First-principles data

tetragonal Zn5Te3Se2 (I4/mmm, No. 139) / r²SCAN+rVV10 / cell volume V: 499.4 Å³ / number of formula units Z: 2
trigonal In3PAsSb (P3m1, No. 156) / LDA / unit-cell volume (6 atoms): 171.9 Å³
CrB-type SrGe / PBEsol / cell volume (Z = 4): 223.3 Å³ / volume per atom: 27.91 Å³
tetragonal Cd2TeO (P-4m2, No. 115) / PBEsol / unit cell volume: 93.61 Å³ / number of atoms in the cell: 4 / volume per atom: 23.40 Å³